First-principles data

formula	symmetry	method	remark	result
GeOsS	Pmn21, orthorhombic	PBEsol	-	volume of the unit cell 94.56 Å³; number of atoms in the cell 6; volume per atom 15.76 Å³
YCo2In	Pmma	r²SCAN	-	cell volume 145.2 Å³; number of atoms in the cell 8
Ag3Cr3Se2STe3	Cm	PBEsol	-	cell volume 534.0 Å³; number of atoms in the cell 24; volume per atom 22.25 Å³
spinel MgGa2O4	Fd-3m	GFN1-xTB (tight binding)	-	volume of the unit cell (56 atoms) 617.8 Å³
Ca2Pd2Cu	Immm, orthorhombic	r²SCAN	-	cell volume V (10 atoms) 205.3 Å³
ZrTi3Si4O16	C2, monoclinic	PBEsol	doubtful: it relaxed to a cell whose proportions differ from the given one's by over 8%	conventional cell volume 434.4 Å³; number of formula units Z 2
MoW2Al6	C222, orthorhombic	PBEsol	-	unit cell volume (18 atoms) 272.2 Å³
zinc-blende SiGe	F-43m	MACE-MPA-0 (machine-learned potential)	-	cell volume V 173.6 Å³; number of formula units Z 4
MgSn2O3	Cmme	r2SCAN+D3(BJ)	-	unit cell volume 415.8 Å³; number of atoms in the cell 24
Cs2BiCl5	C2/m, monoclinic	r2SCAN+rVV10	-	unit cell volume 1076 Å³; number of atoms in the cell 32
MgMn3O4	P63mc	r2SCAN+U	-	conventional cell volume (Z = 2) 207.2 Å³; volume per atom 12.95 Å³
Y5ScNi2Zn4	C2/m, monoclinic	MACE-MPA-0 (machine-learned potential)	-	unit cell volume (24 atoms) 504.1 Å³
In5BiSe	P-3m1, trigonal	r2SCAN+rVV10	-	unit cell volume 408.5 Å³; number of formula units Z 2
Th3SeS2	Immm, orthorhombic	r²SCAN	-	cell volume V 292.4 Å³; number of atoms in the cell 12; volume per atom 24.37 Å³
La2TaNb3Ir4	C222	r²SCAN	-	unit cell volume 425.3 Å³; number of formula units Z 2; volume per atom 21.27 Å³
Ga5P4As	R3m, rhombohedral	LDA	-	unit cell volume (hexagonal axes) 605.8 Å³; number of formula units Z 3